formula  symmetry  theory  remark  ΔE$_f$ [eV atom⁻¹]
La3WO7  P21/m  r2SCAN+U  -  -3.37
ZrIrRhNi  Pmmm, orthorhombic  PBEsol  -  -0.62
InMoO$_4$F  C2/m, monoclinic  r2SCAN  -  -2.18
Na2Ga2TeSe3  C2  r2SCAN+D3(BJ)  doubtful: it includes the strain energy of another functional's geometry  -0.93
Cu2Au3Zn4  C2/m  r2SCAN  -  -0.17
Ra$_2$Cu(PO$_4$)$_2$  C2/m, monoclinic  r2SCAN+U  -  -2.72
NiRh$_2$O$_4$  I4$_1$md, tetragonal  r2SCAN+U  -  -1.00
Sc$_5$Sn$_2$Bi  I4/mcm, tetragonal  r2SCAN  -  -0.66
ScHf$_2$ZrC$_3$N  R3m, rhombohedral  r2SCAN  -  -1.27
Ti2GeSi3  C2221  r2SCAN  -  -0.47
Fe$_2$Pt$_3$Co$_7$  C2/m, monoclinic  SOGGA  doubtful: it includes the strain energy of another functional's geometry  -0.04
LaAu2Ga2  I4/mmm  revTPSS  doubtful: it includes the strain energy of another functional's geometry  -0.67